Compound & Symmetry & Case & Functional & Result \\
\hline
LiZn(CO3)(OH) & Pmn21 & Cl on O's site, site 2a at 0 0.53 0.94, in the growth that favours it most & r2SCAN with HSE06 band edges & formation energy at the VBM for charge state +1 -1.24 eV; formation energy at the VBM for charge state -1 7.36 eV \\
trigonal Ba2(BO3)Br & P-3m1 & antisite O on the Br sublattice, growth conditions most conducive to defect formation & r2SCAN with HSE06 band edges & defect formation enthalpy with the Fermi energy at midgap 0.40 eV \\